DFT results

compound	symmetry	theory	unit cell volume (Z = 1) [Å³]	volume per atom [Å³]
B2SbAs	P-4m2	PET-OMat-S (machine-learned potential)	64.62	16.15